According to MACE-MPA-0 (machine-learned potential), a neutral missing copper atom (v_Cu) in CsCuSe4 in P2_12_12_1 (48-atom host supercell, chemical potentials taken from the elemental phases) has an energy of formation of 0.60 eV.
At the r2SCAN+U level, a neutral missing fluorine atom (Va_F) in monoclinic sodium hexafluorovanadate(III) (Wyckoff 4e, x = 0.26, y = 0.72, z = 0.43, fluorine-rich growth conditions) shows an energy of formation of 5.76 eV.
According to PET-MAD-S 1.6 (machine-learned potential), a neutral missing palladium atom (v_Pd) (site 4 of 4) in Hf2ZrPd9 in P4/mmm (24-atom host supercell, chemical potentials taken from the elemental phases) has an energy of formation of 2.28 eV.
According to BEEF-vdW, a neutral missing zirconium atom (v_Zr) in ZrTi4Fe5 in P4/mmm (40-atom host supercell, chemical potentials taken from the elemental phases) (remark: doubtful: it includes the strain energy of another functional's geometry) has an energy of formation of 2.75 eV.
At the hybrid DFT (HSE06) level, a neutral missing chromium atom (v_Cr) (6-fold site) in MgCr5S8 in I-4m2 (28-atom host supercell, chemical potentials taken from the elemental phases) (remark: doubtful: it includes the strain energy of another functional's geometry) shows an energy of formation of 5.28 eV.
According to DFT (r2SCAN), a neutral K vacancy in K2Ru(SO4)2·6H2O in P21/c (K-rich) has an energy of formation of 2.68 eV.
At the PET-MAD-S 1.6 (machine-learned potential) level, a neutral missing hafnium atom (v_Hf) (site 1 of 2) in Hf3ZrRu4 in Pmmm (32-atom host supercell, chemical potentials taken from the elemental phases) shows an energy of formation of 4.02 eV.
According to DFT (LDA), a neutral missing tantalum atom (v_Ta) (9-fold site) in Ta3Cu2 in I4/mmm (supercell size: 25 atoms, chemical potential limit: Cu-rich) (remark: doubtful: it includes the strain energy of another functional's geometry) has an energy of formation of 3.59 eV.
According to r2SCAN+rVV10, a neutral missing sulfur atom (v_S) in ScInS3 in Cmc2_1 (S-rich limit) has an energy of formation of 2.01 eV.
At the DFT (r2SCAN) level, a neutral missing iridium atom (v_Ir) in UIrGa5 in P4/mmm (28-atom host supercell, chemical potentials taken from the elemental phases) (remark: doubtful: it includes the strain energy of another functional's geometry) shows an energy of formation of 2.43 eV.
At the DFT (r2SCAN) level, a neutral missing titanium atom (v_Ti) in barium pentatitanate in P2_1/c (Wyckoff 4e, x = 0.24, y = 0.18, z = 0.69, titanium-rich growth conditions) shows an energy of formation of 12.71 eV.
At the DFT (LDA) level, a neutral P-on-Ga antisite (site 2 of 3) in In3Ga3P5As in P3m1 (36-atom cell, from the pure elements) (remark: doubtful: it includes the strain energy of another functional's geometry) shows an energy of formation of 2.30 eV.